First-principles data

r2SCAN+rVV10 predicts that PSeAt (space group P21/c) has an electric field gradient Vzz at P of -7.83 ×10²¹ V/m², an EFG asymmetry (P) of 0.13, an electric field gradient Vzz at Se of -41.9 ×10²¹ V/m², an EFG asymmetry (Se) of 0.57, an electric field gradient Vzz at At of 190 ×10²¹ V/m² and an EFG asymmetry (At) of 0.12.

r²SCAN predicts that AcAlOsO6 (space group No. 149) has an electric field gradient Vzz at Al of -1.37 ×10²¹ V/m², an EFG asymmetry (Al) of 0.04, a modulus of the aluminum nuclear quadrupole coupling e²Qq/h of 4.86 MHz, a highest-frequency Al NQR line of 1.46 MHz, an electric field gradient Vzz at Ac of -19.3 ×10²¹ V/m² and an EFG asymmetry (Ac) of 0.53.

r²SCAN gives La3InAl (space group No. 63) an electric field gradient Vzz at In of -2.09 ×10²¹ V/m², an EFG asymmetry (In) of 0.05, a modulus of the indium nuclear quadrupole coupling e²Qq/h of 39.0 MHz, a highest-frequency In NQR line of 6.50 MHz, an electric field gradient Vzz at Al of -0.12 ×10²¹ V/m² and an EFG asymmetry (Al) of 0.36.

r²SCAN gives AgCrSe2 (silver chromium diselenide) (space group No. 166) an electric field gradient Vzz at Se of 2.58 ×10²¹ V/m² and an EFG asymmetry (Se) of 0.00.

r²SCAN predicts that Yb4OCl6 (space group No. 186) has an electric field gradient Vzz at O of 0.29 ×10²¹ V/m², an EFG asymmetry (O) of 0.00, a modulus of the oxygen nuclear quadrupole coupling e²Qq/h of 0.181 MHz and a highest-frequency O NQR line of 0.054 MHz.

r2SCAN+U gives Cs2Cu3SnF12 (space group R-3m) an electric field gradient Vzz at Cs of -0.32 ×10²¹ V/m², an EFG asymmetry (Cs) of 0.47, a modulus of the cesium nuclear quadrupole coupling e²Qq/h of 0.026 MHz, a highest-frequency Cs NQR line of 0.006 MHz, an electric field gradient Vzz at Cu of -22.0 ×10²¹ V/m² and an EFG asymmetry (Cu) of 0.04.

r2SCAN+rVV10 predicts that Ca2IrZn (space group No. 160) has an electric field gradient Vzz at Zn of 9.16 ×10²¹ V/m², an EFG asymmetry (Zn) of 0.00, a modulus of the zinc nuclear quadrupole coupling e²Qq/h of 27.0 MHz and a highest-frequency Zn NQR line of 8.11 MHz.

r2SCAN+rVV10 gives Ba4SrS5 (space group No. 71) an electric field gradient Vzz at Sr of 2.28 ×10²¹ V/m², an EFG asymmetry (Sr) of 0.80, a modulus of the strontium nuclear quadrupole coupling e²Qq/h of 16.8 MHz and a highest-frequency Sr NQR line of 2.66 MHz.

r²SCAN predicts that HfMn4Al (space group No. 216) has an electric field gradient Vzz at Hf of -5.33 ×10²¹ V/m², an EFG asymmetry (Hf) of 0.00, a modulus of the hafnium nuclear quadrupole coupling e²Qq/h of 434 MHz, a highest-frequency Hf NQR line of 93.1 MHz, an electric field gradient Vzz at Mn of -4.08 ×10²¹ V/m² and an EFG asymmetry (Mn) of 0.62.

r2SCAN+rVV10 gives K2CeBr4F2 (space group No. 12) an electric field gradient Vzz at K of -0.83 ×10²¹ V/m², an EFG asymmetry (K) of 0.97, a modulus of the potassium nuclear quadrupole coupling e²Qq/h of 1.21 MHz, a highest-frequency K NQR line of 0.695 MHz, an electric field gradient Vzz at Ce of -24.1 ×10²¹ V/m² and an EFG asymmetry (Ce) of 0.19.

r2SCAN+rVV10 predicts that Tl3RuBr6 (space group No. 14) has an electric field gradient Vzz at Ru of 15.5 ×10²¹ V/m², an EFG asymmetry (Ru) of 0.79, a modulus of the ruthenium nuclear quadrupole coupling e²Qq/h of 173 MHz and a highest-frequency Ru NQR line of 47.3 MHz.

r2SCAN+U+rVV10 predicts that Tl2MnBr4Cl (space group No. 123) has an electric field gradient Vzz at Tl of -4.33 ×10²¹ V/m², an EFG asymmetry (Tl) of 0.55, an electric field gradient Vzz at Br of 25.4 ×10²¹ V/m², an EFG asymmetry (Br) of 0.14, a modulus of the bromine nuclear quadrupole coupling e²Qq/h of 190 MHz and a highest-frequency Br NQR line of 95.1 MHz.

r²SCAN predicts that Sc3MgGa2 (space group P-3m1) has an electric field gradient Vzz at Mg of -0.22 ×10²¹ V/m², an EFG asymmetry (Mg) of 0.00, a modulus of the magnesium nuclear quadrupole coupling e²Qq/h of 1.06 MHz and a highest-frequency Mg NQR line of 0.317 MHz.

r2SCAN+rVV10 gives Cs2AgAsSe4 (space group No. 2) an electric field gradient Vzz at Ag of 7.34 ×10²¹ V/m², an EFG asymmetry (Ag) of 0.63, an electric field gradient Vzz at As of -1.60 ×10²¹ V/m², an EFG asymmetry (As) of 0.88, a modulus of the arsenic nuclear quadrupole coupling e²Qq/h of 12.0 MHz and a highest-frequency As NQR line of 6.73 MHz.

r²SCAN predicts that Zr4CoAl (space group P4/mcc) has an electric field gradient Vzz at Zr of 7.90 ×10²¹ V/m², an EFG asymmetry (Zr) of 0.44, a modulus of the zirconium nuclear quadrupole coupling e²Qq/h of 33.6 MHz, a highest-frequency Zr NQR line of 9.74 MHz, an electric field gradient Vzz at Co of -2.98 ×10²¹ V/m² and an EFG asymmetry (Co) of 0.00.

r²SCAN predicts that LaMgIn2Al (space group No. 119) has an electric field gradient Vzz at Al of -0.52 ×10²¹ V/m², an EFG asymmetry (Al) of 0.00, a modulus of the aluminum nuclear quadrupole coupling e²Qq/h of 1.83 MHz and a highest-frequency Al NQR line of 0.548 MHz.

r²SCAN predicts that Sr3Pd2Ag2Ge4 (space group No. 71) has an electric field gradient Vzz at Pd of 5.16 ×10²¹ V/m², an EFG asymmetry (Pd) of 0.02, a modulus of the palladium nuclear quadrupole coupling e²Qq/h of 82.3 MHz, a highest-frequency Pd NQR line of 24.7 MHz, an electric field gradient Vzz at Ag of 14.6 ×10²¹ V/m² and an EFG asymmetry (Ag) of 0.21.

r2SCAN+rVV10 predicts that KPt2Te3 (space group R-3m) has an electric field gradient Vzz at K of -1.17 ×10²¹ V/m², an EFG asymmetry (K) of 0.00, a modulus of the potassium nuclear quadrupole coupling e²Qq/h of 1.71 MHz, a highest-frequency K NQR line of 0.856 MHz, an electric field gradient Vzz at Te of -15.4 ×10²¹ V/m² and an EFG asymmetry (Te) of 0.17.

r²SCAN predicts that HfFe4B (space group No. 191) has an electric field gradient Vzz at B of -0.89 ×10²¹ V/m², an EFG asymmetry (B) of 0.00, a modulus of the boron nuclear quadrupole coupling e²Qq/h of 0.873 MHz and a highest-frequency B NQR line of 0.437 MHz.

r²SCAN predicts that Ga2AsS4 (space group No. 126) has an electric field gradient Vzz at As of -21.0 ×10²¹ V/m², an EFG asymmetry (As) of 0.00, a modulus of the arsenic nuclear quadrupole coupling e²Qq/h of 158 MHz, a highest-frequency As NQR line of 78.8 MHz, an electric field gradient Vzz at S of -6.70 ×10²¹ V/m² and an EFG asymmetry (S) of 0.27.

r²SCAN gives IrZnIn4 (space group I4/mcm) an electric field gradient Vzz at Zn of -10.5 ×10²¹ V/m², an EFG asymmetry (Zn) of 0.00, a modulus of the zinc nuclear quadrupole coupling e²Qq/h of 31.0 MHz, a highest-frequency Zn NQR line of 9.29 MHz, an electric field gradient Vzz at In of 10.8 ×10²¹ V/m² and an EFG asymmetry (In) of 0.57.

r²SCAN predicts that YNi5Al7 (space group No. 44) has an electric field gradient Vzz at Y of 1.84 ×10²¹ V/m² and an EFG asymmetry (Y) of 0.80.

r²SCAN gives Sr3Ga2P4 (space group No. 15) an electric field gradient Vzz at Ga of 1.57 ×10²¹ V/m², an EFG asymmetry (Ga) of 0.72, a modulus of the gallium nuclear quadrupole coupling e²Qq/h of 6.48 MHz and a highest-frequency Ga NQR line of 3.51 MHz.

r²SCAN predicts that Y3Zr3NiTe2 (space group No. 189) has an electric field gradient Vzz at Y of -6.88 ×10²¹ V/m², an EFG asymmetry (Y) of 0.70, an electric field gradient Vzz at Zr of -5.73 ×10²¹ V/m², an EFG asymmetry (Zr) of 0.42, a modulus of the zirconium nuclear quadrupole coupling e²Qq/h of 24.4 MHz and a highest-frequency Zr NQR line of 7.08 MHz.